Simulation summary

At the r²SCAN+rVV10 level, TlBa2BiS4 (space group Cm, No. 8) shows a largest principal effective mass of holes of 0.41 m_0, a splitting between the top two valence bands at the VBM of 0.98 eV, a minimum CB to CB+1 separation ΔE_min around the CBM of 0.48 eV, a smallest energy separation to the next band among states near the valence band maximum of 0.88 eV and a max(⟨me*⟩, ⟨mh*⟩) of 0.35 m_0.
According to r²SCAN+rVV10, CaCuICl2 (space group P-3m1) (remark: or more) has a largest principal effective mass of holes of 50 m_0.
According to DFT (r2SCAN), α-quartz GeO2 (space group P3121) has a largest principal effective mass of holes of 13.72 m_0, a splitting between the top two valence bands at the VBM of 0.15 eV, a minimum CB to CB+1 separation ΔE_min around the CBM of 3.90 eV and a smallest energy separation to the next band among states near the valence band maximum of 0.00 eV.
At the r²SCAN+rVV10 level, RbSb (space group P212121) shows a largest principal effective mass of holes of 3.64 m_0, a splitting between the top two valence bands at the VBM of 0.14 eV, a minimum CB to CB+1 separation ΔE_min around the CBM of 0.34 eV and a minimum vertical separation between the two highest valence bands near the VBM of 0.00 eV.
According to DFT (r2SCAN), alpha-NaFeO2-type SrHfN2 (space group R-3m, No. 166) has a largest principal effective mass of holes of 1.10 m_0, a DOS effective mass md* for holes of 0.94 m_0, a splitting between the top two valence bands at the VBM of 0.00 eV, a smallest energy separation to the next band among states near the valence band maximum of 0.00 eV and a limited electron density-of-states effective mass of 0.77 m_0.
At the r²SCAN+rVV10 level, Li2Ba3CuAs3 (space group P-6m2, No. 187) shows a largest principal effective mass of holes of 6.67 m_0, a splitting between the top two valence bands at the VBM of 0.00 eV, a minimum CB to CB+1 separation ΔE_min around the CBM of 0.01 eV, a smallest energy separation to the next band among states near the valence band maximum of 0.00 eV, a max(⟨me*⟩, ⟨mh*⟩) of 0.80 m_0 and an electron vs. hole anisotropy contrast of 2.9.
At the DFT (r2SCAN) level, Cs2AgPdCl5 (space group P4/mmm) shows a largest principal effective mass of holes of 0.725 m_0, a splitting between the top two valence bands at the VBM of 0.60 eV, a max(me*, mh*) over all directions of 0.73 m_0 and a larger of the electron and hole density-of-states effective masses of 1.19 m_0.
According to DFT (r2SCAN), beryllium silicon nitride (space group P-4m2, No. 115) has a largest principal effective mass of holes of 1.30 m_0, a splitting between the top two valence bands at the VBM of 0.00 eV, a minimum CB to CB+1 separation ΔE_min around the CBM of 0.00 eV and a smallest energy separation to the next band among states near the valence band maximum of 0.00 eV.
At the DFT (r2SCAN) level, sodium hydrogen selenide (space group R3m, No. 160) shows a largest principal effective mass of holes of 1.95 m_0, a splitting between the top two valence bands at the VBM of 0.00 eV, a minimum CB to CB+1 separation ΔE_min around the CBM of 3.40 eV and a smallest energy separation to the next band among states near the valence band maximum of 0.00 eV.
At the r²SCAN+rVV10 level, NaZnAs (space group Pnma, No. 62) shows a largest principal effective mass of holes of 0.91 m_0, a splitting between the top two valence bands at the VBM of 0.03 eV, a minimum CB to CB+1 separation ΔE_min around the CBM of 0.15 eV, a smallest energy separation to the next band among states near the valence band maximum of 0.00 eV and a max(⟨me*⟩, ⟨mh*⟩) of 0.71 m_0.
At the DFT (r2SCAN) level, TlAsS4 (space group Pnc2, No. 30) shows a largest principal effective mass of holes of 7.05 m_0, a splitting between the top two valence bands at the VBM of 0.81 eV, a minimum CB to CB+1 separation ΔE_min around the CBM of 0.33 eV, a smallest energy separation to the next band among states near the valence band maximum of 0.06 eV and an electron DOS effective mass m*de (limited, r2SCAN) of 0.81 m_0.
At the DFT (r2SCAN) level, lithium zinc germanate (space group I-4m2, No. 119) (remark: or more) shows a largest principal effective mass of holes of 50 m_0.
According to r²SCAN+rVV10, Ge2(OH)Br (space group Cm) has a largest principal effective mass of holes of 2.41 m_0, a splitting between the top two valence bands at the VBM of 0.32 eV, a minimum CB to CB+1 separation ΔE_min around the CBM of 0.71 eV, a smallest energy separation to the next band among states near the valence band maximum of 0.23 eV and a mean in-plane effective mass of electrons me* of 0.05 m_0.
At the r²SCAN+rVV10 level, Ba3PbSe4 (space group Pm-3m) shows a largest principal effective mass of holes of 0.40 m_0, a splitting between the top two valence bands at the VBM of 0.54 eV, a minimum CB to CB+1 separation ΔE_min around the CBM of 0.00 eV, a smallest energy separation to the next band among states near the valence band maximum of 0.33 eV, a splitting between the spin-up and spin-down conduction band minima of 0.00 eV and a magnitude of the exchange splitting of the valence band edge of 0.00 eV.
At the r²SCAN+rVV10 level, Ba2AsI (space group R-3m, No. 166) shows a largest principal effective mass of holes of 8.14 m_0, a splitting between the top two valence bands at the VBM of 0.08 eV, a minimum CB to CB+1 separation ΔE_min around the CBM of 1.83 eV and a smallest energy separation to the next band among states near the valence band maximum of 0.00 eV.
At the r²SCAN+rVV10 level, CdSb2S3I2 (space group C2/m) (remark: or more) shows a largest principal effective mass of holes of 50 m_0.